DFT results

1. Ca1 Mg2 Sn2 Zn2 (R-3m): r²SCAN states at Fermi level with spin-orbit coupling 0.18 per eV per atom
2. Ir1 Pd1 Pt1 (C2/m): r²SCAN states at Fermi level with spin-orbit coupling 1.13 per eV per atom
3. Mn4 Sb1 Se8 (R-3m): r²SCAN states at Fermi level with spin-orbit coupling 0.28 per eV per atom
4. MgGa4Sn (P-1): r²SCAN states at Fermi level with spin-orbit coupling 0.31 per eV per atom